Calculated properties

formula, space group, case, functional, remark, result
NaTl2ScF6, "Fm-3m, No. 225", -, "r²SCAN, harmonic", -, "r2SCAN vibrational entropy at 298 K 363 J/(mol K); r2SCAN maximum zone-center phonon frequency without the nonanalytic correction 510 cm⁻¹; frequency of the leading phonon instability in r²SCAN (negative, 0 if no mode is unstable) 0 cm⁻¹; min ω_opt(Γ) (r2SCAN, < 0 if imaginary) 41 cm⁻¹; centre of gravity of the r²SCAN vibrational density of states 196 cm⁻¹; r2SCAN zero-point vibrational energy 36.5 meV/atom"
Sr5Pd2Bi5, C2/m, -, r²SCAN+rVV10, -, energy above hull (E_hull) 6 meV/atom; energy of cohesion 3.53 eV atom⁻¹; total density of states (TDOS) at E_F 0.25 per eV per atom; unenhanced Sommerfeld coefficient γ 7.1 mJ/(mol K²); theoretical density 7.43 g/cm3; formation energy E_f calculated with spin–orbit coupling (SOC) -0.907 eV atom⁻¹
La3MgN, Pm-3m, temperature: 300, "self-consistent phonons (a learned potential corrected by r²SCAN, on DFT's structure as the potential relaxed it when warm)", -, "lattice vibrational entropy at T = 300 K (SCPH, ML force field corrected to r2SCAN) 202.0 J/(mol K); minimum T with no imaginary phonon modes (SCPH + r²SCAN-corrected MLIP) 0.0 K; degree of anharmonicity σ at 300 K from SCPH with a machine-learned potential corrected to r2SCAN, neglecting zero-point vibrations 0.26"
Zr3NiIr2InGa2, Amm2, -, r2SCAN, -, energy above hull (E_hull) 0.0 meV/atom; energy of cohesion 5.71 eV atom⁻¹; total density of states (TDOS) at E_F 0.43 per eV per atom; unenhanced Sommerfeld coefficient γ 9.09 mJ/(mol K²); theoretical density 10.39 g/cm3; formation energy E_f calculated with spin–orbit coupling (SOC) -0.813 eV atom⁻¹
CaTi2O4, "Cmcm, No. 63", shear strain of +1.5% between the [100] and [001] directions, PBEsol+DMFT, -, γ_el 10.591 mJ/(mol K²)
Cu2MgSiSe4, "I-42m, No. 121", -, r2SCAN, -, phonon contribution to the entropy (T = 50 K) 36.8 J/(mol K); phonon contribution to the entropy (T = 100 K) 100.0 J/(mol K); phonon contribution to the entropy (T = 200 K) 202.4 J/(mol K); phonon contribution to the entropy (T = 298 K) 272.8 J/(mol K); phonon contribution to the entropy (T = 600 K) 406.4 J/(mol K); phonon contribution to the entropy (T = 1000 K) 507.2 J/(mol K)
Zr2Mn3Ru, "Cmcm, No. 63", -, r2SCAN, -, energy above hull (E_hull) 43 meV/atom; energy of cohesion 4.84 eV atom⁻¹; total density of states (TDOS) at E_F 0.92 per eV per atom; unenhanced Sommerfeld coefficient γ 13.02 mJ/(mol K²); theoretical density 7.63 g/cm3
BaInSn, "Imm2, No. 44", -, r2SCAN, -, energy above hull (E_hull) 31 meV/atom; energy of cohesion 3.24 eV atom⁻¹; total density of states (TDOS) at E_F 0.13 per eV per atom; unenhanced Sommerfeld coefficient γ 0.87 mJ/(mol K²); theoretical density 5.90 g/cm3; formation energy E_f calculated with spin–orbit coupling (SOC) -0.675 eV atom⁻¹
Cu3ZnTe4, "P-43m, No. 215", -, r2SCAN, -, energy above hull (E_hull) 83 meV/atom; energy of cohesion 2.91 eV atom⁻¹; total density of states (TDOS) at E_F 0.55 per eV per atom; unenhanced Sommerfeld coefficient γ 10.32 mJ/(mol K²); theoretical density 6.62 g/cm3; formation energy E_f calculated with spin–orbit coupling (SOC) -0.127 eV atom⁻¹
InBiSe2, "R3m, No. 160", -, r2SCAN, -, minimum optical phonon frequency ω_min at the Γ point (imaginary modes negative) 46.90 cm⁻¹; α_V/3 (300 K) 10.24 ppm/°C; Grüneisen parameter at 300 K 0.508; molar heat capacity at constant pressure and 300 K 98.60 J/(mol K); 298.15 K entropy 200.20 J/(mol K)
Y2MgRh4Si3, "P-4m2, No. 115", -, r2SCAN, -, energy above hull (E_hull) 32 meV/atom; energy of cohesion 5.59 eV atom⁻¹; total density of states (TDOS) at E_F 0.64 per eV per atom; unenhanced Sommerfeld coefficient γ 15.1 mJ/(mol K²); theoretical density 6.86 g/cm3
ZrPd2Zn, Pmmn, -, r2SCAN, -, energy above hull (E_hull) 0.0 meV/atom; energy of cohesion 4.54 eV atom⁻¹; total density of states (TDOS) at E_F 0.50 per eV per atom; unenhanced Sommerfeld coefficient γ 4.72 mJ/(mol K²); theoretical density 9.55 g/cm3
Ru13Ir3, "P4/mmm, No. 123", -, PBEsol+DMFT, -, γ_el 181.3 mJ/(mol K²)
BaCaSb, "P4/nmm, No. 129", -, r²SCAN+rVV10, -, energy above hull (E_hull) 71 meV/atom; energy of cohesion 3.50 eV atom⁻¹; total density of states (TDOS) at E_F 0.36 per eV per atom; unenhanced Sommerfeld coefficient γ 2.55 mJ/(mol K²); theoretical density 4.49 g/cm3; formation energy E_f calculated with spin–orbit coupling (SOC) -1.086 eV atom⁻¹
orthorhombic dicalcium germanide (Ca2Ge), -, -, r2SCAN, -, isochoric heat capacity C_V at T = 50 K 24.9 J/(mol K); isochoric heat capacity C_V at T = 100 K 52.2 J/(mol K); isochoric heat capacity C_V at T = 200 K 67.8 J/(mol K); isochoric heat capacity C_V at T = 298 K 71.4 J/(mol K); isochoric heat capacity C_V at T = 600 K 74.1 J/(mol K); isochoric heat capacity C_V at T = 1000 K 74.4 J/(mol K)
ZrCoCuZn, "F-43m, No. 216", -, PBEsol+DMFT, -, γ_el 20.440 mJ/(mol K²)
La5CrPb3, "P-62m, No. 189", -, r2SCAN, -, energy above hull (E_hull) 135 meV/atom; energy of cohesion 4.04 eV atom⁻¹; total density of states (TDOS) at E_F 0.72 per eV per atom; unenhanced Sommerfeld coefficient γ 15.30 mJ/(mol K²); theoretical density 7.76 g/cm3; formation energy E_f calculated with spin–orbit coupling (SOC) -0.550 eV atom⁻¹
SrCaY4S8, "R3m, No. 160", -, r²SCAN+rVV10, -, isochoric heat capacity C_V at T = 50 K 85 J/(mol K); isochoric heat capacity C_V at T = 100 K 197 J/(mol K); isochoric heat capacity C_V at T = 200 K 294 J/(mol K); isochoric heat capacity C_V at T = 298 K 322 J/(mol K); isochoric heat capacity C_V at T = 600 K 342 J/(mol K); isochoric heat capacity C_V at T = 1000 K 347 J/(mol K)
amorphous Sn0.56Zn0.44O1.56, -, -, r²SCAN+rVV10, a learned potential made the glass, vibrational entropy at 300 K 2.53 k_B per atom; zero point energy E_ZP 64.8 meV/atom
Ca2Ti2As2OCl2, "I4/mmm, No. 139", biaxially strained by -1.5% in the (001) plane, PBEsol+DMFT, -, γ_el 12.132 mJ/(mol K²)
CrFe3P4, Pm, -, r2SCAN, -, energy above hull (E_hull) 41 meV/atom; energy of cohesion 4.32 eV atom⁻¹; total density of states (TDOS) at E_F 0.38 per eV per atom; unenhanced Sommerfeld coefficient γ 7.28 mJ/(mol K²); theoretical density 6.10 g/cm3
amorphous Ga0.5In0.43Zn0.07O1.47, -, -, r²SCAN+rVV10, a learned potential made the glass, vibrational entropy at 300 K 2.54 k_B per atom; zero point energy E_ZP 65.5 meV/atom
In5P3As2, "I-4m2, No. 119", -, PET-OMAD-S (machine-learned potential), -, minimum optical phonon frequency ω_min at the Γ point (imaginary modes negative) 45.03 cm⁻¹; α_V/3 (300 K) 4.216 ppm/°C; Grüneisen parameter at 300 K 0.528; molar heat capacity at constant pressure and 300 K 231.6 J/(mol K); 298.15 K entropy 357.8 J/(mol K)
Hf5Mn4Ir, P4/mmm, -, r2SCAN, -, energy above hull (E_hull) 120 meV/atom; energy of cohesion 5.42 eV atom⁻¹; total density of states (TDOS) at E_F 0.71 per eV per atom; unenhanced Sommerfeld coefficient γ 16.8 mJ/(mol K²); theoretical density 13.06 g/cm3; formation energy E_f calculated with spin–orbit coupling (SOC) -0.249 eV atom⁻¹